First-principles data

Within r²SCAN, cubic cesium heptafluorotungstate(VI) (CsWF7) (Pa-3, No. 205) is found to have a vibrational entropy at 50 K of 60.3 J/(mol K), a vibrational entropy at 100 K of 118.8 J/(mol K), a vibrational entropy at 200 K of 205.2 J/(mol K), a vibrational entropy at 298 K of 271.8 J/(mol K), a vibrational entropy at 600 K of 410.4 J/(mol K) and a vibrational entropy at 1000 K of 521.1 J/(mol K).
Within r²SCAN, rhombohedral Sr<sub>7</sub>Zr(BO<sub>3</sub>)<sub>6</sub> (R-3, No. 148) is found to have a vibrational entropy at 50 K of 58 J/(mol K), a vibrational entropy at 100 K of 195 J/(mol K), a vibrational entropy at 200 K of 451 J/(mol K), a vibrational entropy at 298 K of 650 J/(mol K), a vibrational entropy at 600 K of 1088 J/(mol K) and a vibrational entropy at 1000 K of 1459 J/(mol K).
Within r2SCAN+U, monoclinic strontium cobalt uranium oxide (Sr<sub>2</sub>CoUO<sub>6</sub>) (P2<sub>1</sub>/c, No. 14) is found to have a vibrational entropy at 50 K of 19 J/(mol K), a vibrational entropy at 100 K of 69 J/(mol K), a vibrational entropy at 200 K of 168 J/(mol K), a vibrational entropy at 298 K of 246 J/(mol K), a vibrational entropy at 600 K of 403 J/(mol K) and a vibrational entropy at 1000 K of 527 J/(mol K).
Within r²SCAN, orthorhombic KSr<sub>4</sub>(BO<sub>3</sub>)<sub>3</sub> (Ama2, No. 40) is found to have a vibrational entropy at 50 K of 27 J/(mol K), a vibrational entropy at 100 K of 102 J/(mol K), a vibrational entropy at 200 K of 245 J/(mol K), a vibrational entropy at 298 K of 355 J/(mol K), a vibrational entropy at 600 K of 592 J/(mol K) and a vibrational entropy at 1000 K of 790 J/(mol K).
Within r2SCAN+rVV10, monoclinic CsAuPSeS<sub>2</sub> (C2/m, No. 12) is found to have a vibrational entropy at 50 K of 47.4 J/(mol K), a vibrational entropy at 100 K of 100.8 J/(mol K), a vibrational entropy at 200 K of 174.0 J/(mol K), a vibrational entropy at 298 K of 225.6 J/(mol K), a vibrational entropy at 600 K of 323.4 J/(mol K) and a vibrational entropy at 1000 K of 398.4 J/(mol K).
Within r²SCAN, beta-gallium sesquiselenide (Ga2Se3) (Cc, No. 9) is found to have a vibrational entropy at 50 K of 25.0 J/(mol K), a vibrational entropy at 100 K of 68.0 J/(mol K), a vibrational entropy at 200 K of 135.5 J/(mol K), a vibrational entropy at 298 K of 181.0 J/(mol K), a vibrational entropy at 600 K of 265.5 J/(mol K) and a vibrational entropy at 1000 K of 328.5 J/(mol K). In experiments on Ga2Se3 (phase not stated), the standard entropy is 192.1 J/(mol K) (298 K).
ZnMnS2 (P3m1) was studied in r²SCAN, where its vibrational entropy at 50 K equals 13.6 J/(mol K), its vibrational entropy at 100 K equals 39.6 J/(mol K), its vibrational entropy at 200 K equals 86.4 J/(mol K), its vibrational entropy at 298 K equals 120.8 J/(mol K), its vibrational entropy at 600 K equals 187.2 J/(mol K) and its vibrational entropy at 1000 K equals 237.2 J/(mol K).
orthorhombic barium yttrium sulfide (BaY<sub>2</sub>S<sub>4</sub>) (Cmcm, No. 63) was studied in r2SCAN+rVV10, where its vibrational entropy at 50 K equals 23.1 J/(mol K), its vibrational entropy at 100 K equals 73.5 J/(mol K), its vibrational entropy at 200 K equals 162.4 J/(mol K), its vibrational entropy at 298 K equals 225.4 J/(mol K), its vibrational entropy at 600 K equals 342.3 J/(mol K) and its vibrational entropy at 1000 K equals 430.5 J/(mol K).
rhombohedral scandium gallium vanadium oxide (Sc<sub>2</sub>GaVO<sub>6</sub>) (R3, No. 146) was studied in r2SCAN+U, where its vibrational entropy at 50 K equals 5 J/(mol K), its vibrational entropy at 100 K equals 29 J/(mol K), its vibrational entropy at 200 K equals 101 J/(mol K), its vibrational entropy at 298 K equals 168 J/(mol K), its vibrational entropy at 600 K equals 318 J/(mol K) and its vibrational entropy at 1000 K equals 440 J/(mol K).
CrOSe (C2/m) was studied in r²SCAN, where its vibrational entropy at 50 K equals 4.8 J/(mol K), its vibrational entropy at 100 K equals 18.0 J/(mol K), its vibrational entropy at 200 K equals 46.5 J/(mol K), its vibrational entropy at 298 K equals 69.9 J/(mol K), its vibrational entropy at 600 K equals 117.3 J/(mol K) and its vibrational entropy at 1000 K equals 154.5 J/(mol K).
Within r²SCAN, cubic dicalcium nitride hydride (Ca2NH) (Fd-3m, No. 227) is found to have a vibrational entropy at 50 K of 2.8 J/(mol K), a vibrational entropy at 100 K of 15.2 J/(mol K), a vibrational entropy at 200 K of 46.0 J/(mol K), a vibrational entropy at 298 K of 73.2 J/(mol K), a vibrational entropy at 600 K of 132.4 J/(mol K) and a vibrational entropy at 1000 K of 180.8 J/(mol K).
tetragonal Ba<sub>2</sub>FeO<sub>3</sub>F (P4/nmm, No. 129) was studied in r2SCAN+U, where its vibrational entropy at 50 K equals 15.4 J/(mol K), its vibrational entropy at 100 K equals 56.0 J/(mol K), its vibrational entropy at 200 K equals 131.6 J/(mol K), its vibrational entropy at 298 K equals 188.3 J/(mol K), its vibrational entropy at 600 K equals 301.0 J/(mol K) and its vibrational entropy at 1000 K equals 388.5 J/(mol K).